compound  symmetry  method  result
Cs2TeO4  I4/mmm  r2SCAN  unit cell volume (14 atoms) 256.1 Å³
Sc2CH2  P-3m1  r2SCAN+D3(BJ)  unit-cell volume (Z = 1) 53.08 Å³
CsMo3S3  P6_3/m  PET-MAD-S 1.6 (machine-learned potential)  volume of the unit cell 342.1 Å³; number of atoms in the cell 14
Sr3VO5  P4/nmm  r2SCAN+U  volume of the conventional unit cell (Z = 2) 254.7 Å³; volume per atom 14.15 Å³
BaThO3 (barium thorate)  Pnma  r2SCAN  volume of the conventional unit cell 365.6 Å³; number of atoms in the cell 20; volume per atom 18.28 Å³
La3Rh4Ge4  Immm  PBEsol  volume of the conventional unit cell (Z = 2) 438.6 Å³
CaHgBr2  R-3m  PET-OMat-S (machine-learned potential)  unit-cell volume (hexagonal axes) 556.6 Å³; number of atoms in the cell 12; volume per atom 46.38 Å³
Hf2TiNbO8  I-4m2  PBEsol  cell volume V 244.7 Å³; number of formula units Z 2
Na3VO8  I-42m  PBEsol  volume of the unit cell (24 atoms) 279.3 Å³
Sc3SiN2  P6_3/mmc  r2SCAN  unit cell volume 165.5 Å³; number of formula units Z 2; volume per atom 13.79 Å³
Ba2ScNbO6  Pmm2  PBEsol  volume of the conventional unit cell 139.0 Å³; number of formula units Z 1
AuIn3As2S2  P-4m2  r2SCAN  unit-cell volume (Z = 1) 210.2 Å³
YCd4PO4  P4/mmm  PBE  unit cell volume 169.3 Å³; number of atoms in the cell 10
NiAuAgSn2  P3m1  optB88-vdW  cell volume V (5 atoms) 100.1 Å³
Co (cobalt)  Fd-3m  SevenNet-0 (machine-learned potential)  unit cell volume 273.9 Å³; number of atoms in the cell 24; volume per atom 11.41 Å³
V6Al2C  Immm  PBEsol  conventional cell volume 228.3 Å³; number of formula units Z 2